## GaB3N2Sb2 [P3m1]
DFT-LDA results
unit cell volume: 98.37 Å³
number of atoms in the cell: 8

## Ca3Ag2Si4 [C2/m]
r2SCAN meta-GGA results
unit cell volume (Z = 2): 393.3 Å³

## CrGeTe<sub>2</sub> [Pnnm, no. 58]
DFT (PBE) results
unit cell volume (8 atoms): 203.8 Å³
volume per atom: 25.47 Å³

## FePd [R-3m, no. 166]
MACE-MPA-0 (machine-learned potential) results
unit cell volume (hexagonal axes, Z = 3): 84.51 Å³

## ZrSeN<sub>2</sub>S [I-4m2, no. 119]
PET-MAD-S 1.6 (machine-learned potential) results
unit cell volume: 158.8 Å³
number of formula units Z: 2

## Sr2Sn4SbAs3 [Cm]
optB88-vdW results
unit cell volume: 621.4 Å³
number of formula units Z: 2

## Li2Br3O2(ClO2) [Cm]
r²SCAN+rVV10 results
unit cell volume (20 atoms): 402.0 Å³
volume per atom: 20.10 Å³

## LaY2C3O9F3 [Amm2]
DFT (PBEsol) results
unit cell volume: 403.0 Å³
number of atoms in the cell: 36

## Ca<sub>4</sub>CuAl<sub>3</sub> [Pmm2, no. 25]
r2SCAN meta-GGA results
unit cell volume: 216.6 Å³
number of atoms in the cell: 8

## ScY<sub>2</sub>AlO<sub>6</sub> [R3, no. 146]
DFT (PBEsol) results
unit cell volume (hexagonal axes): 359.8 Å³
number of atoms in the cell: 30

## Fe4RuSi5 [P4/mmm]
r2SCAN meta-GGA results
unit cell volume (Z = 1): 106.4 Å³

## SrIrGe3 [I4mm]
DFT (PBEsol) results
unit cell volume: 198.9 Å³
number of formula units Z: 2
volume per atom: 19.89 Å³

## Ru3Co4Sn2 [P-3m1]
HSE06 hybrid DFT results
remark: not the ground state; doubtful: this method may have relaxed the cell to another structure than the given one
unit cell volume (9 atoms): 132.0 Å³

## ζ-Fe2N-type W<sub>2</sub>C
DFT (PBEsol) results
unit cell volume: 148.0 Å³
number of atoms in the cell: 12

## TlInPbBr2I2 [Cm]
HSE06 hybrid DFT results
unit cell volume (Z = 2): 568.3 Å³

## Ti<sub>3</sub>Nb<sub>2</sub>Rh<sub>2</sub> [I4/mmm, no. 139]
r2SCAN meta-GGA results
unit cell volume (Z = 2): 222.2 Å³

## CaV<sub>2</sub>Ga<sub>4</sub> [I4/mmm, no. 139]
HSE06 hybrid DFT results
unit cell volume (14 atoms): 227.7 Å³

## Fe<sub>15</sub>Co [Pm-3m, no. 221]
MEAM (force field) results
unit cell volume: 187.2 Å³
number of atoms in the cell: 16

## Pb<sub>4</sub>CoCuAg<sub>2</sub>N<sub>2</sub> [I4/mmm, no. 139]
DFT (PBEsol) results
remark: doubtful: two programs disagree under PBEsol
unit cell volume (Z = 2): 389.4 Å³

## Na<sub>2</sub>CdPb [F-43m, no. 216]
PBE+D3(BJ) results
unit cell volume: 392.0 Å³
number of formula units Z: 4

## Ni<sub>3</sub>Bi [I4/mmm, no. 139]
DFT-LDA results
unit cell volume: 103.0 Å³
number of atoms in the cell: 8

## FeVWO<sub>7</sub> [R3, no. 146]
r²SCAN+U results
unit cell volume (hexagonal axes, Z = 3): 537.0 Å³

## Fe<sub>4</sub>Pd<sub>4</sub>Ni [I4/mmm, no. 139]
r2SCAN meta-GGA results
unit cell volume: 240.5 Å³
number of formula units Z: 2

## Ag3In3BiSb [Pmm2]
DFT (PBEsol) results
unit cell volume (Z = 1): 187.9 Å³

## Mg2Y3Sc [P4/mmm]
MS-PBEl results
unit cell volume (Z = 1): 171.8 Å³

## LaNi<sub>12</sub>B<sub>6</sub> [Cmc2<sub>1</sub>, no. 36]
HSE06+D3 results
unit cell volume (76 atoms): 740.2 Å³
volume per atom: 9.740 Å³

## La<sub>2</sub>YSnSb [Pmc2<sub>1</sub>, no. 26]
r2SCAN meta-GGA results
unit cell volume: 320.9 Å³
number of atoms in the cell: 10

## WAg2Cu [P4/mmm]
DFT (PBEsol) results
unit cell volume: 59.75 Å³
number of atoms in the cell: 4

## MgHg<sub>2</sub>ZnTe<sub>4</sub> [P-4m2, no. 115]
r2SCAN meta-GGA results
unit cell volume: 265.7 Å³
number of formula units Z: 1
volume per atom: 33.21 Å³

## CsGeTaS5 [P-1]
r2SCAN meta-GGA results
unit cell volume (16 atoms): 441.3 Å³

## InGaScAsS<sub>3</sub> [Cm, no. 8]
DFT-LDA results
unit cell volume: 345.7 Å³
number of atoms in the cell: 14
volume per atom: 24.69 Å³

## Li<sub>3</sub>SrCuTe<sub>3</sub> [R3m, no. 160]
r²SCAN+rVV10 results
unit cell volume (hexagonal axes): 597.4 Å³
number of formula units Z: 3
volume per atom: 24.89 Å³